{"compound": "Sc2SeO6", "space_group": "P321", "system": "at 600 K", "method": "r2SCAN", "lattice thermal conductivity within one 100 nm grain (a) [W/(m K)]": 2.4, "lattice thermal conductivity within one 100 nm grain (b) [W/(m K)]": 2.4, "lattice thermal conductivity within one 100 nm grain (c) [W/(m K)]": 3.0}
{"compound": "rhombohedral Lu2O3", "space_group": "R-3c, no. 167", "system": "at 300 kelvin", "method": "r2SCAN", "lattice thermal conductivity within one 100 nm grain (a) [W/(m K)]": 7.3, "lattice thermal conductivity within one 100 nm grain (b) [W/(m K)]": 7.3, "lattice thermal conductivity within one 100 nm grain (c) [W/(m K)]": 6.5}
{"compound": "trigonal BaMnTeO6", "space_group": "P312, no. 149", "system": "at 300 kelvin", "method": "r2SCAN+U", "lattice thermal conductivity within one 100 nm grain (a) [W/(m K)]": 7.2, "lattice thermal conductivity within one 100 nm grain (b) [W/(m K)]": 7.2, "lattice thermal conductivity within one 100 nm grain (c) [W/(m K)]": 3.0}
{"compound": "SrSnB2S6", "space_group": "R-3", "system": "at 300 K", "method": "r2SCAN", "lattice thermal conductivity within one 100 nm grain (a) [W/(m K)]": 1.2, "lattice thermal conductivity within one 100 nm grain (b) [W/(m K)]": 1.2, "lattice thermal conductivity within one 100 nm grain (c) [W/(m K)]": 0.84}
{"compound": "tetragonal SiSe2", "space_group": "I-42d, no. 122", "system": "at 600 kelvin", "method": "r2SCAN+rVV10", "lattice thermal conductivity within one 100 nm grain (a) [W/(m K)]": 2.4, "lattice thermal conductivity within one 100 nm grain (b) [W/(m K)]": 2.4, "lattice thermal conductivity within one 100 nm grain (c) [W/(m K)]": 2.7}
{"compound": "triclinic Lu4Hf3O12", "space_group": "P-1, no. 2", "system": "at 600 kelvin", "method": "r2SCAN", "lattice thermal conductivity within one 100 nm grain (a) [W/(m K)]": 2.3, "lattice thermal conductivity within one 100 nm grain (b) [W/(m K)]": 2.6, "lattice thermal conductivity within one 100 nm grain (c) [W/(m K)]": 2.1}
{"compound": "monoclinic GeAs", "system": "at 600 kelvin", "method": "r2SCAN+rVV10", "lattice thermal conductivity within one 100 nm grain (a) [W/(m K)]": 1.4, "lattice thermal conductivity within one 100 nm grain (b) [W/(m K)]": 8.7, "lattice thermal conductivity within one 100 nm grain (c) [W/(m K)]": 1.8}
{"compound": "trigonal TlRaIO6", "space_group": "P312, no. 149", "system": "at 300 kelvin", "method": "r2SCAN", "lattice thermal conductivity within one 100 nm grain (a) [W/(m K)]": 1.6, "lattice thermal conductivity within one 100 nm grain (b) [W/(m K)]": 1.6, "lattice thermal conductivity within one 100 nm grain (c) [W/(m K)]": 1.2}
{"compound": "rhombohedral In2AlMoO6", "space_group": "R3, no. 146", "system": "at 600 kelvin", "method": "r2SCAN+U", "lattice thermal conductivity within one 100 nm grain (a) [W/(m K)]": 3.7, "lattice thermal conductivity within one 100 nm grain (b) [W/(m K)]": 3.7, "lattice thermal conductivity within one 100 nm grain (c) [W/(m K)]": 3.4}
{"compound": "CdO", "space_group": "I4/mcm", "system": "at 300 K", "method": "r2SCAN", "lattice thermal conductivity within one 100 nm grain (a) [W/(m K)]": 3.2, "lattice thermal conductivity within one 100 nm grain (b) [W/(m K)]": 3.2, "lattice thermal conductivity within one 100 nm grain (c) [W/(m K)]": 6.6}
{"compound": "monoclinic MgGe(PO4)2", "space_group": "C2/m, no. 12", "system": "at 300 kelvin", "method": "r2SCAN", "lattice thermal conductivity within one 100 nm grain (a) [W/(m K)]": 6.5, "lattice thermal conductivity within one 100 nm grain (b) [W/(m K)]": 9.6, "lattice thermal conductivity within one 100 nm grain (c) [W/(m K)]": 4.4}
{"compound": "Li8CoO6", "space_group": "P63cm", "system": "at 300 K", "method": "r2SCAN+U", "lattice thermal conductivity within one 100 nm grain (a) [W/(m K)]": 5.2, "lattice thermal conductivity within one 100 nm grain (b) [W/(m K)]": 5.2, "lattice thermal conductivity within one 100 nm grain (c) [W/(m K)]": 4.5}